{"compound": "LiPm2FeO6", "space_group": "R-3, #148", "method": "r2SCAN+U", "nearest-neighbour bond length d(Fe–O) [Å]": 1.84, "nearest-neighbour bond length d(Li–O) [Å]": 2.01, "nearest-neighbour bond length d(Pm–O) [Å]": 2.35}
{"compound": "ZrAgIn", "space_group": "P6_3/mmc, #194", "method": "SevenNet-l3i5 (machine-learned potential)", "lowest ω_opt(Γ) (< 0 if imaginary) [cm-1]": 55.33}
{"compound": "Nb5Ga13", "space_group": "Cmmm", "system": "holes", "method": "r2SCAN+SOC", "remark": "The undoped crystal's own electrons and holes change the coefficient by 10 μV/K or more up to 10²¹ per cm³ at 300 K, up to 10²¹ at 600 K and up to 10²¹ at 900 K, and the second set's often at heavier doping and lower temperature too. Those values hang on the overlap, and on giving electrons and holes the same relaxation time. HSE06 gives these bands no gap", "thermopower S with 1e+18 carriers/cm³ at 600 K [μV K⁻¹]": 22, "thermopower S with 1e+19 carriers/cm³ at 600 K [μV K⁻¹]": 22, "thermopower S with 1e+20 carriers/cm³ at 600 K [μV K⁻¹]": 22, "thermopower S with 1e+21 carriers/cm³ at 600 K [μV K⁻¹]": 21}
{"compound": "KCu2NbSe4", "space_group": "Ama2", "method": "r2SCAN+rVV10", "calculated bandgap [eV]": 1.59}
{"compound": "monoclinic Ga2O3(100)/orthorhombic FeAs2(101)", "method": "r2SCAN+rVV10", "work of separation [J m-2]": 0.65, "smallest cross-interface atomic separation [Å]": 2.44, "dipole-induced potential shift at the interface [eV]": -0.38}
{"compound": "Zr2Pt2GaSb", "space_group": "I-42d, #122", "system": "oxygen atom occupying an antimony lattice site (O(Sb)), Δμ at the growth limit of lowest defect ΔH_f", "method": "r2SCAN with HSE06 band edges", "remark": "further charges may be stable", "formation energy E_f of the defect with charge 0 for a Fermi level at the top of the valence band [eV]": 5.27, "formation energy E_f of the defect with charge -1 for a Fermi level at the top of the valence band [eV]": 5.68, "formation energy E_f of the defect with charge -2 for a Fermi level at the top of the valence band [eV]": 6.67, "formation energy E_f of the defect with charge -3 for a Fermi level at the top of the valence band [eV]": 7.80}
{"compound": "Al3BC3", "space_group": "P6_3/mmc, #194", "method": "DFT-r2SCAN", "rigidity modulus [GPa]": 62.4, "modulus of elasticity [GPa]": 166, "Poisson's ratio (μ)": 0.33, "volumetric mass density [g/cc]": 2.67, "B [GPa]": 159, "universal anisotropy index A^U": 3.4, "expt.": "Al3BC3 (phase not stated): shear modulus = 64 GPa (ceramic), Young's modulus = 163 GPa (ceramic), density = 2.58 g/cm³ (ceramic), bulk modulus = 123 GPa (ceramic)"}
{"compound": "AgSn5Sb4", "space_group": "I4/mmm, #139", "method": "DFT-PBEsol", "lowest ω_opt(Γ) (< 0 if imaginary) [cm-1]": 12.23}